1. CuBS2 in P21: r2SCAN + SOC (remark: The undoped crystal's own electrons and holes change the coefficient by 10 μV/K or more up to 10¹⁸ per cm³ at 900 K, and the second set's often at heavier doping and lower temperature too. Those values hang on the gap, and on giving electrons and holes the same relaxation time. r2SCAN usually makes a gap too narrow. HSE06 gives these bands a gap of 1.96 eV) ratio of electrical conductivity to relaxation time at 600 K without doping 0.00017 ×10¹⁸ per Ω m s, ratio of electrical conductivity to relaxation time at 900 K without doping 0.014 ×10¹⁸ per Ω m s